compound	space group	case	functional	remark	result
Ba6Mg23	Fm-3m, #225	-	r2SCAN meta-GGA	-	hydrostatic bulk modulus 25.8 GPa
ScRh4CuAl2	P4/mmm, #123	-	r2SCAN meta-GGA	-	per-atom electron population of the occupied Sc(3d) states 1.8; Sc 3d-band center vs. EF (occupied states) -2.81 eV; per-atom electron population of the occupied Rh(4d) states 8.5; Rh 4d-band center vs. EF (occupied states) -2.54 eV; per-atom electron population of the occupied Cu(3d) states 9.7; Cu 3d-band center vs. EF (occupied states) -2.36 eV
LaRhNiP2	P4/nmm, #129	-	r2SCAN meta-GGA	-	length of lattice vector a 4.111 Å; c-axis lattice parameter 9.494 Å; ρ 7.504 g cm⁻³; average distance from each atom to its closest neighbor 2.498 Å; shortest nearest-neighbor distance 2.296 Å
Mg5Zn2O7	I4/mmm, #139	-	GGA-PBEsol	-	B0 168 GPa
O-Hf-Si glass (16.7 at.% Hf and 16.7 at.% Si, balance O)	-	Ga incorporated on the Si site	HSE06 hybrid DFT	this method failed its lab check; a learned potential made the glass	CTL standard deviation across sites, (0/-1), relative to E_VBM 0.32 eV; CTL standard deviation across sites, (-1/-3), relative to E_VBM 0.48 eV
CaZr4N5	Immm, #71	-	r2SCAN meta-GGA	-	E_f -1.85 eV per atom
Cs2PtF6	Fm-3m, #225	-	HSE06 hybrid DFT	-	E_f -2.29 eV per atom
MgSn	Amm2, #38	-	r2SCAN meta-GGA	-	400–700 nm absorption cross section per volume of a sphere in water in the small-particle limit 9.2 μm²/μm³; 700–1350 nm absorption cross section per volume of a sphere in water in the small-particle limit 1.7 μm²/μm³
CsSb2S4	P-1, #2	holes	HSE06 with spin–orbit coupling	-	900 K Seebeck coefficient when doped to 1e+18 carriers per cubic centimeter 696 μV/K; 900 K Seebeck coefficient when doped to 1e+19 carriers per cubic centimeter 498 μV/K; 900 K Seebeck coefficient when doped to 1e+20 carriers per cubic centimeter 302 μV/K; 900 K Seebeck coefficient when doped to 1e+21 carriers per cubic centimeter 116 μV/K
VNi2Pd	I4/mmm, #139	-	r2SCAN meta-GGA	-	largest sphere-integrated spin magnetisation 0.80 μ_B
L10 MnGa (110)	-	-	r2SCAN meta-GGA	-	E_surf 1.31 J/m²
TlCeTe2	R-3m	-	r²SCAN+rVV10 shifted to the HSE06 gap	-	theoretical blueshift of the absorption onset from the bandgap 0.49 eV; direct absorption edge (α = 10 μm⁻¹) 2.69 eV; optical absorption coefficient for vertical transitions at a wavelength of 589 nm 1.7 per μm; ideal solar cell efficiency η (thickness L = 0.5 μm, direct absorption) 19.7 %
Y4OsBr4	C2/c, #15	-	r²SCAN and r²SCAN+rVV10	-	highest longitudinal-optic (LO) polar mode frequency 212 cm^-1
YPt8Ag3	R3m, #160	-	r2SCAN meta-GGA	-	E_f -0.40 eV per atom
InO	I4/mmm	at 300 K	r2SCAN meta-GGA	-	median mean free path of heat-carrying phonons 120 nm; median speed of heat-carrying phonons 2.7 km s⁻¹; median lifetime of heat-carrying phonons 42 ps
Ge	-	complex formed by a substitutional Bi atom and the F interstitial	HSE06 hybrid DFT	-	spin magnetic moment in the 0 charge state 0 μ_B
Mn2AuC	C2/m, #12	-	PET-OMat-S (machine-learned potential)	-	atomic volume 12.0 Å³/atom
GaAl2As3	Cc	-	r2SCAN meta-GGA	signs depend on the cell's orientation	ionic contribution to the electro-optic coefficient r33 -0.74 pm/V; ionic contribution to the electro-optic coefficient r21 -0.52 pm/V; ionic contribution to the electro-optic coefficient r62 -0.52 pm/V; ionic contribution to the electro-optic coefficient r11 0.53 pm/V; ionic contribution to the electro-optic coefficient r42 0.37 pm/V; ionic contribution to the electro-optic coefficient r51 0.37 pm/V
Ga2SbTe4Cl7	P21/c	-	r²SCAN+rVV10	-	splitting of the top two valence bands 0.00 eV
LaGa2Sb	P4/mmm, #123	-	r2SCAN meta-GGA	-	E_f -0.60 eV per atom
Pd6CuAg	P4/mmm, #123	-	r2SCAN meta-GGA	-	average partial charge on palladium by Bader partitioning -0.08 e; average partial charge on copper by Bader partitioning 0.32 e; average partial charge on silver by Bader partitioning 0.16 e
Y3Rh2Ir7	R-3m	-	r2SCAN meta-GGA	-	first-neighbor distance r(Ir–Ir) 2.62 Å; shortest Rh–Ir bond length 2.62 Å; shortest Y–Ir bond length 3.03 Å; shortest Y–Rh bond length 3.04 Å
AgCdInSe3	Cm, #8	In vacancy	HSE06 hybrid DFT	further charges may be stable	ε(+1/−1) − Ev 0.35 eV; Ec − ε(+1/−1) 0.39 eV
Heusler HfCo2Ga	-	-3% [111] uniaxial strain, lateral dimensions fixed	PBEsol+DMFT	-	maximum long-time d-shell magnetic moment in the paramagnetic phase 0.375 μ_B; largest unscreened (instantaneous) d-shell local moment 1.421 μ_B; effective mass enhancement 1.721